Calculated properties

At the r2SCAN+U level, the (10-11) face of AgV(SO4)2 (space group R-3, no. 148) (outermost layer half a plane of VO2, subsurface O) shows a mean in-plane tensile surface stress of -0.5 N/m.

At the r2SCAN level, the (001) face of Sc5AsSe4 (space group Immm, no. 71) (outermost layer ScSe, subsurface Se) shows a mean in-plane tensile surface stress of 1.4 N/m.

According to r2SCAN+rVV10, the (107) surface of Ge5Te4Se (space group I4/mmm) (ending in half a plane of Se over Ge) has a mean in-plane tensile surface stress of 0.7 N/m.

According to r2SCAN, the (001) surface of GdSi (space group Pnma) (ending in GdSi over GdSi) has a mean in-plane tensile surface stress of 0.4 N/m.

At the r2SCAN level, the (011) surface of Sc6Pd5Ge (space group Immm) (ending in half a plane of Ge over Sc) shows a mean in-plane tensile surface stress of 0.8 N/m.

According to r2SCAN, the (211) surface of Ta2Co (space group I4/mcm) (ending in Co over Ta) has a mean in-plane tensile surface stress of 3.5 N/m.

According to r2SCAN+rVV10, the (31-2) surface of BiSe2 (space group C2/m) (ending in Se over Se, Se and Bi) has a mean in-plane tensile surface stress of -0.1 N/m.

According to r2SCAN, the (001) face of Ni9AlB8 (space group Cmcm, no. 63) (outermost layer half a plane of Ni, subsurface 2 B) has a mean in-plane tensile surface stress of 4.0 N/m.

According to r2SCAN, the (100) face of CaRu2GeC (space group Cmcm, no. 63) (outermost layer CaRu2GeC, subsurface CaRu2GeC) has a mean in-plane tensile surface stress of 1.0 N/m.

According to r2SCAN, the (010) face of MoPt2Si3 (space group Pmc21, no. 26) (outermost layer Pt, subsurface Si) has a mean in-plane tensile surface stress of 1.0 N/m.

At the r2SCAN level, the (110) surface of LaY4In5 (space group P4/mmm) (ending in LaY4In5 over LaY4In5) shows a mean in-plane tensile surface stress of 1.4 N/m.

According to r2SCAN, the (010) face of La2InSi2 (space group Pbam, no. 55) (outermost layer La, subsurface Si) has a mean in-plane tensile surface stress of 0.7 N/m.

At the r2SCAN+rVV10 level, the (101) face of C3H8Cl5N2NaO2Os (space group P-1, no. 2) (outermost layer H, subsurface O) shows a mean in-plane tensile surface stress of 0.0 N/m.

At the r2SCAN level, the (111) face of B2 GdCd (outermost layer half a plane of Cd, subsurface Gd) shows a mean in-plane tensile surface stress of 0.9 N/m.

At the r2SCAN level, the (11-20) face of V3AsTe3 (space group P63/m, no. 176) (outermost layer half a plane of As, subsurface V) shows a mean in-plane tensile surface stress of 0.6 N/m.

At the r2SCAN+rVV10 level, the (10-1) face of Sn2Se3S (space group P-1, no. 2) (outermost layer 2 Se (out of Sn2Se3), subsurface Sn2Se (out of Sn2Se3) and S) shows a mean in-plane tensile surface stress of 0.5 N/m.

At the r2SCAN level, the (01-12) face of ScAlCO (space group R-3m, no. 166) (outermost layer Al, subsurface O) shows a mean in-plane tensile surface stress of 1.5 N/m.

At the r2SCAN level, the (103) face of AgCuAl2Se4 (space group I-42m, no. 121) (outermost layer half a plane of Ag, subsurface Se) shows a mean in-plane tensile surface stress of 0.7 N/m.

At the r2SCAN+rVV10 level, the (0001) face of In2Te (space group P-3m1, no. 164) (outermost layer In, subsurface Te) shows a mean in-plane tensile surface stress of 0.1 N/m.

At the r2SCAN level, the (012) surface of Ni4GeSi3 (space group P21/m) (ending in GeSi3 over 4 Ni) shows a mean in-plane tensile surface stress of -0.1 N/m.

At the r2SCAN level, the (110) surface of BaSbO2Cl (space group Cmcm) (ending in Ba over Cl) shows a mean in-plane tensile surface stress of -0.3 N/m.

According to r2SCAN, the (001) face of YbPb (space group P4/mmm, no. 123) (outermost layer half a plane of Yb, subsurface Pb) has a mean in-plane tensile surface stress of -0.4 N/m.

At the r2SCAN level, the (11-20) face of Zn5Se4S (space group R3m, no. 160) (outermost layer Zn5Se4S, subsurface Zn5Se4S) shows a mean in-plane tensile surface stress of 0.3 N/m.

According to r2SCAN, the (100) face of SrNiGe (space group Pnma, no. 62) (outermost layer Ge, subsurface Sr) has a mean in-plane tensile surface stress of 0.0 N/m.

According to r2SCAN, the (010) face of MnIr6Al5 (space group Cmmm, no. 65) (outermost layer Ir2Al2, subsurface MnIr2Al) has a mean in-plane tensile surface stress of 4.9 N/m.

According to r2SCAN, the (110) face of Gd3ZnO (space group Pm-3m, no. 221) (outermost layer half a plane of Gd, subsurface GdZnO) has a mean in-plane tensile surface stress of 2.1 N/m.

According to r2SCAN, the (0001) face of InTi4N3 (space group P63/mmc, no. 194) (outermost layer half a plane of In, subsurface Ti) has a mean in-plane tensile surface stress of 4.0 N/m.

At the r2SCAN level, the (102) surface of DyBi2O4Br (space group P4/mmm) (ending in O over O and Bi) (remark: 4f levels left out) shows a mean in-plane tensile surface stress of 1.0 N/m.

According to r2SCAN, the (101) surface of KNaNdNbO5 (space group P4/nmm) (ending in Na over 2 O) has a mean in-plane tensile surface stress of 0.1 N/m.

According to r2SCAN, the (101) face of Ta4MoC4 (space group I4/m, no. 87) (outermost layer Ta, subsurface C and Ta) has a mean in-plane tensile surface stress of 0.9 N/m.

According to r2SCAN, the (110) face of Li23Sr6 (space group Fm-3m, no. 225) (outermost layer half a plane of Li, subsurface 2 Sr) has a mean in-plane tensile surface stress of 0.2 N/m.

At the r2SCAN level, the (10-11) face of Sr2Pd3Ge (space group R-3m, no. 166) (outermost layer half a plane of Pd, subsurface Sr) shows a mean in-plane tensile surface stress of 1.5 N/m.